Simulation summary

trigonal Cs₃Sb₂Br₃Cl₆ (P3̄m1)
functional: r2SCAN+rVV10
mean Bader basin volume (Cs): 39.7 Å³
mean Bader basin volume (Sb): 18.7 Å³
mean Bader basin volume (Br): 37.1 Å³
mean Bader basin volume (Cl): 35.1 Å³

monoclinic Sr₂PtAu₂ (C2/m)
functional: r2SCAN
mean Bader basin volume (Sr): 19.7 Å³
mean Bader basin volume (Pt): 29.6 Å³
mean Bader basin volume (Au): 32.2 Å³

monoclinic C₃H₄N₄Na₂O₇ (C2/c)
functional: r2SCAN+rVV10
mean Bader basin volume (Na): 8.4 Å³
mean Bader basin volume (C): 7.2 Å³
mean Bader basin volume (O): 16.8 Å³
mean Bader basin volume (N): 10.0 Å³
mean Bader basin volume (H): 1.9 Å³

triclinic Li₂HgPdBr₆ (P1)
functional: r2SCAN+rVV10
mean Bader basin volume (Li): 4.0 Å³
mean Bader basin volume (Hg): 22.8 Å³
mean Bader basin volume (Pd): 18.6 Å³
mean Bader basin volume (Br): 35.3 Å³

rhombohedral CaPt₄Ga₂Al (R3̄m)
functional: r2SCAN
mean Bader basin volume (Ca): 13.4 Å³
mean Bader basin volume (Pt): 23.2 Å³
mean Bader basin volume (Ga): 13.4 Å³
mean Bader basin volume (Al): 4.4 Å³

cubic Ra₂FePaO₆ (Fm3̄m)
functional: r2SCAN+U
mean Bader basin volume (Ra): 25.0 Å³
mean Bader basin volume (Fe): 7.9 Å³
mean Bader basin volume (Pa): 15.0 Å³
mean Bader basin volume (O): 13.6 Å³

cubic Ni₃Zn (Pm3̄m)
functional: r2SCAN
mean Bader basin volume (Ni): 11.2 Å³
mean Bader basin volume (Zn): 10.4 Å³

Ba3Sn2Sb4 (C2/c)
functional: r2SCAN+rVV10
mean Bader basin volume (Ba): 30.9 Å³
mean Bader basin volume (Sn): 29.4 Å³
mean Bader basin volume (Sb): 50.5 Å³

Y2Rh5P2 (P4/mmm)
functional: r2SCAN
mean Bader basin volume (Y): 13.4 Å³
mean Bader basin volume (Rh): 17.8 Å³
mean Bader basin volume (P): 14.4 Å³

Hf2CuP (P21/m)
functional: r2SCAN
mean Bader basin volume (Hf): 14.7 Å³
mean Bader basin volume (Cu): 16.7 Å³
mean Bader basin volume (P): 19.6 Å³

PdTiSe2 (P21/c)
functional: r2SCAN+rVV10
mean Bader basin volume (Pd): 18.6 Å³
mean Bader basin volume (Ti): 9.9 Å³
mean Bader basin volume (Se): 28.9 Å³

tetragonal Pd₂CuIn₃ (P4/mmm)
functional: r2SCAN
mean Bader basin volume (Pd): 18.6 Å³
mean Bader basin volume (Cu): 14.7 Å³
mean Bader basin volume (In): 17.2 Å³

rhombohedral Ag₆SiF₁₂ (R3̄)
functional: r2SCAN
mean Bader basin volume (Ag): 18.5 Å³
mean Bader basin volume (Si): 2.4 Å³
mean Bader basin volume (F): 13.3 Å³

monoclinic LaRuZn₁₁ (C2/m)
functional: r2SCAN
mean Bader basin volume (La): 21.7 Å³
mean Bader basin volume (Ru): 18.5 Å³
mean Bader basin volume (Zn): 15.0 Å³

hexagonal CeIrGeH (P6̄m2)
functional: r2SCAN
mean Bader basin volume (Ce): 18.5 Å³
mean Bader basin volume (Ir): 21.2 Å³
mean Bader basin volume (Ge): 18.7 Å³
mean Bader basin volume (H): 4.1 Å³

tetragonal TiPd₂Pt₉ (P4/mmm)
functional: r2SCAN
mean Bader basin volume (Ti): 8.6 Å³
mean Bader basin volume (Pd): 13.7 Å³
mean Bader basin volume (Pt): 16.2 Å³

orthorhombic Ca₆PdZn₅ (Cmmm)
functional: r2SCAN
mean Bader basin volume (Ca): 15.1 Å³
mean Bader basin volume (Pd): 35.2 Å³
mean Bader basin volume (Zn): 32.0 Å³

orthorhombic Tb₂Te₃ (Fddd)
functional: r2SCAN+rVV10
mean Bader basin volume (Tb): 18.1 Å³
mean Bader basin volume (Te): 45.6 Å³

rhombohedral Rb₂Na₂CdP₂ (R3̄m)
functional: r2SCAN+rVV10
mean Bader basin volume (Rb): 30.8 Å³
mean Bader basin volume (Na): 12.8 Å³
mean Bader basin volume (Cd): 42.6 Å³
mean Bader basin volume (P): 48.7 Å³

Ba2EuReO6 (I4/m)
functional: r2SCAN
mean Bader basin volume (Ba): 23.3 Å³
mean Bader basin volume (Eu): 15.3 Å³
mean Bader basin volume (Re): 9.6 Å³
mean Bader basin volume (O): 13.6 Å³

monoclinic ordered AuIn₀.₇₅Ga₀.₂₅ (P2/c)
functional: r2SCAN
mean Bader basin volume (Au): 24.0 Å³
mean Bader basin volume (In): 18.8 Å³
mean Bader basin volume (Ga): 14.9 Å³

monoclinic KLiSi₂O₅ (P2₁)
functional: r2SCAN
mean Bader basin volume (K): 20.7 Å³
mean Bader basin volume (Li): 3.0 Å³
mean Bader basin volume (Si): 2.8 Å³
mean Bader basin volume (O): 17.7 Å³

Y6SbP3Se2 (C2/m)
functional: r2SCAN
mean Bader basin volume (Y): 15.7 Å³
mean Bader basin volume (Sb): 38.7 Å³
mean Bader basin volume (P): 31.4 Å³
mean Bader basin volume (Se): 32.8 Å³

orthorhombic BaBi₃ (Cmcm)
functional: r2SCAN+rVV10
mean Bader basin volume (Ba): 28.2 Å³
mean Bader basin volume (Bi): 38.5 Å³